DFT results

With DFT-r2SCAN, we obtain for CuH$_4$P$_2$O$_6$ in No. 14 a density of states effective mass for electrons of 17 m₀, a conduction-band effective DOS at room temperature of 1.8e+21 per cm³, a spacing of the two lowest conduction bands in the spin channel of the CBM of 0.00 eV, an effective mass of a hole (m*$_h$) of 5.6 m₀, a density of states effective mass of holes of 5.2 m₀ and a VB effective density of states at room temperature of 3e+20 per cm³.

With r²SCAN+rVV10, we obtain for HfTe$_2$ (hafnium telluride) in No. 186 an interband threshold energy E$_{ib}$ of 0.83 eV, a localised surface plasmon Q factor (−ε$_1$/ε$_2$) for 633 nm light of 0.25, a solar absorptance α$_s$ (opaque) of 57 %, a spectral extent of optical hyperbolicity of 0.00 eV and an average interband contribution to Im(ε) in the 800–2500 nm range of 8.9.

With DFT-r2SCAN, we obtain for CuV12O30 in C2/m a shear modulus of 29 GPa and a Young modulus of 77 GPa.

Calculations on I4/mmm Sr4As2O(001) on P63/mmc WSe2(0001) with r²SCAN+rVV10 yield a W$_{sep}$ of 0.445 J m-2, a closest atomic contact across the interface of 3.19 Å and an interface dipole barrier of -0.677 eV.

With DFT-r2SCAN, we obtain for IrPTe in No. 198 (at 600 K) a third-order force as a percentage of the second-order force for classical thermal displacements of 15, a percentage contribution of four-phonon processes to the scattering of heat-carrying phonons of 9 and a percentage contribution of tunneling to thermal conductivity of 0.00.

With DFT-r2SCAN, we obtain for VNbCP in No. 187 an interband ε$_2$ at 3 eV of 14 and an interband ε$_2$ at 5 eV of 12.

With r²SCAN+rVV10, we obtain for Tl2PbHgCl6 in R3 an atomic volume of 30.1 A^3/atom.

With DFT-PBEsol, we obtain for Ba₂IrNbO₆ in Fm3̄m a Voigt–Reuss–Hill shear modulus of 91.14 GPa, a Young's modulus (Voigt–Reuss–Hill average) of 236.0 GPa, a stiffness matrix element C11 of 358.1 GPa, a stiffness matrix element C12 of 108.2 GPa and a stiffness matrix element C44 of 73.64 GPa.

With DFT-r2SCAN, we obtain for Zn$_2$GeS$_4$ in No. 121 a largest electro-optic tensor element r$_{ij}$ of 3.39 pm/V, a max. electro-optic FOM (n³r) of 43.1 pm/V and a highest n³r normalized by the relative permittivity in the field direction of 5.22 pm/V.

With r²SCAN with HSE06 band edges, we obtain for Li on Zn's site in petedunnite (CaZnSi2O6) in C2/c (in the growth that favours it most) (remark: further charges may be stable) a formation energy at the VBM for charge state 0 of 1.87 eV and a formation energy at the VBM for charge state -1 of 3.19 eV.

With DFT-r2SCAN, we obtain for X2-Er$_2$SiO$_5$ (at 300 K) a third-order force as a percentage of the second-order force for classical thermal displacements of 14, a percentage contribution of four-phonon processes to the scattering of heat-carrying phonons of 8 and a percentage contribution of tunneling to thermal conductivity of 10.

With r²SCAN with HSE06 band edges, we obtain for a Mg$_{Si}$ center in Mg$_2$SiO$_4$ in No. 36 (in the growth that favours it most) (remark: further charges may be stable) a formation energy at the VBM for charge state -1 of 3.27 eV and a formation energy at the VBM for charge state -2 of 5.44 eV.

With r²SCAN+rVV10, we obtain for CaLaRh in P3m1 a reflectance at 450 nm of 51 %, a reflectance at 550 nm of 49 %, a reflectance at 633 nm of 51 % and a reflectance at 650 nm of 52 %.

Calculations on a Si$_{B}$ center in Li$_4$CaB$_2$O$_6$ in No. 58 with r²SCAN with HSE06 band edges yield a (+/0) CTL above the VBM of 3.50 eV, a donor ionization energy (+/0) of 3.19 eV, an acceptor ionization energy (0/-) of 4.30 eV and a (0/-) CTL below the CBM of 2.38 eV.

Calculations on intermetallic YCo$_4$Sn$_{12}$ in No. 204 with DFT-r2SCAN yield a mean Bader atomic volume of yttrium of 18.3 Å3, a mean Bader atomic volume of cobalt of 15.2 Å3 and a mean Bader atomic volume of tin of 25.5 Å3.

With DFT-r2SCAN, we obtain for Cu2CdSnSe2S2 in Fmm2 a ΔE(VB1–VB2) of 0.00 eV.

With DFT-r2SCAN, we obtain for Au2PdAl in P4/mmm a free-carrier plasma frequency of 6.53 eV, an rms electron group velocity at E$_F$ of 7.32 ×10⁵ m/s, a ρλ of 9.54 ×10⁻¹⁶ Ω m², a min. plasma freq. of 5.42 eV, a maximum plasma frequency of 7.02 eV and a ρλ product along the best axis of 9.02 ×10⁻¹⁶ Ω m².

With rVV10, we obtain for Pb$_2$SrO$_2$I$_2$ in No. 12 (+1% biaxial strain in the (001) plane) (remark: without LO-TO splitting) a highest-frequency Γ mode without LO–TO splitting of 388 cm⁻¹.

With DFT-r2SCAN, we obtain for CaLaIr$_4$Si$_4$ (calcium lanthanum iridium silicide) in No. 123 an E$_{form}$ of -1.07 eV per atom.

With DFT-r2SCAN, we obtain for MoSi2-type ZnTi$_2$ a mean density of states in a window of roughly ±0.4 eV centred on E$_F$ of 0.777 states/eV per atom.

With r²SCAN+U, we obtain for Ag$_6$NpCl$_{12}$ (silver neptunium chloride) in No. 148 an avg. Bader charge (Ag) of 0.73 e, an avg. Bader charge (Np) of 2.35 e and an avg. Bader charge (Cl) of -0.56 e.

Calculations on foordite Nb$_2$SnO$_6$ with DFT-PBEsol yield a lowest zone-centre optic mode frequency (negative when imaginary) of 62.43 cm⁻¹, a one-third of the trace of the high-frequency dielectric tensor of 6.983 and an orientationally averaged refractive index in the long-wavelength limit of 2.643.

Calculations on 1T-VS$_2$ in No. 164 (at 4.5 GPa) with r²SCAN+D3(BJ) yield an a-axis length of 3.134 Å, a unit-cell edge length c of 5.492 Å, a crystal density of 4.090 g/cm^3, a nearest-neighbor distance averaged over all atoms of 2.316 Å, a smallest first-neighbour distance of sulfur of 2.316 Å and a distance from S to its farthest first-shell neighbor of 2.316 Å. Experiment gives VS2 (P-3m1) at ambient pressure a = 3.22, c = 5.75 Å.

Calculations on Al$_2$SrGe$_2$O$_8$ in No. 147 with DFT-r2SCAN yield an atomic volume of 14.6 A^3/atom.